tetragonal Y<sub>5</sub>RhS<sub>4</sub> in I4/mmm, #139
functional: DFT (r2SCAN)
permittivity at 633 nm (ε1): -2.1
permittivity at 633 nm (ε2): 5.9

BaSr3Pt in I4mm
functional: r2SCAN+rVV10
states at Fermi level with spin-orbit coupling: 0.59 per eV per atom